## DyYbMg₆ [P4/mmm, #123]
r2SCAN, at 300 K with vibrations results
vibrationally corrected r²SCAN volume at 300 K: 25.00 Å³ per atom

## chalcopyrite CdSnP₂ [I-42d, #122]
r2SCAN, at 300 K with vibrations results
vibrationally corrected r²SCAN volume at 300 K: 25.69 Å³ per atom